r2SCAN+rVV10 run on Br4Cs2I2Pd (No. 139), temperature: 300 K finished: median mean free path of heat-carrying phonons = 4.6 nm, median heat-carrier speed = 1.4 km s⁻¹, thermal-conductivity-weighted median phonon lifetime = 3.4 ps
r²SCAN run on ScAlIrO6 (P-31c), at 300 K finished: median mean free path of heat-carrying phonons = 59 nm, median heat-carrier speed = 3.3 km s⁻¹, thermal-conductivity-weighted median phonon lifetime = 15 ps
r2SCAN+rVV10 run on BeHgTe2 (No. 33), temperature: 300 K finished: median mean free path of heat-carrying phonons = 130 nm, median heat-carrier speed = 1.6 km s⁻¹, thermal-conductivity-weighted median phonon lifetime = 63 ps
r2SCAN+rVV10 run on O5Te2Ti2Y2 (No. 139), temperature: 300 K finished: median mean free path of heat-carrying phonons = 36 nm, median heat-carrier speed = 2.5 km s⁻¹, thermal-conductivity-weighted median phonon lifetime = 13 ps
r²SCAN run on CaBiO2Cl (P21/m), at 300 K finished: median mean free path of heat-carrying phonons = 17 nm, median heat-carrier speed = 2.0 km s⁻¹, thermal-conductivity-weighted median phonon lifetime = 8.8 ps
r²SCAN run on Ho2CuGe4O12 (P-1), at 300 K finished: median mean free path of heat-carrying phonons = 28 nm, median heat-carrier speed = 2.6 km s⁻¹, thermal-conductivity-weighted median phonon lifetime = 10 ps
r2SCAN+U run on perovskite CrO3Sm, temperature: 300 K finished: median mean free path of heat-carrying phonons = 99 nm, median heat-carrier speed = 3.3 km s⁻¹, thermal-conductivity-weighted median phonon lifetime = 27 ps
r²SCAN run on ordered In0.5Ga1.5O3 (No. 2), temperature: 600 K finished: median mean free path of heat-carrying phonons = 36 nm, median heat-carrier speed = 3.2 km s⁻¹, thermal-conductivity-weighted median phonon lifetime = 9.1 ps